Computed values

InPdMg2 in P6_3/mmc | r2SCAN | width of hyperbolic range 0.00 eV | mean interband ε2 from 800 to 2500 nm 14
Al3Rh2Ru in P4/mmm | r2SCAN | states at the Fermi level per eV per atom of its element (Ru 4d) 0.58 | states at the Fermi level per eV per atom of its element (Rh 4d) 0.28 | states at the Fermi level per eV per atom of its element (Al 3p) 0.10
LiSiBO4 in I-4 | r2SCAN | shear modulus 77 GPa | Young's modulus 184 GPa
C8H16Au2N8Zn in C2/m | r2SCAN+rVV10 | energy above hull 156 meV/atom | cohesive energy 4.29 eV/atom | density 3.18 g/cm³ | formation energy with spin-orbit coupling -0.094 eV/atom